formula & symmetry & theory & unscreened intraband plasma energy [eV] & lowest bare plasma energy over all polarisations [eV] & lowest plasmon excitation energy [eV] & plasmonic figure of merit −ε′/ε″ at 633 nm & fraction of incident sunlight absorbed by an opaque specimen [%] & visible transmittance T_vis at a film thickness of 10 nm [%] \\
\hline
La2MgPd5 & I4mm, No. 107 & r2SCAN & 3.05 & 2.85 & 10.78 & 0.05 & 46 & 33 \\
Ti6RhTe2 & P-62m & r2SCAN & 2.83 & 1.66 & 17.55 & 0.11 & 41 & 23 \\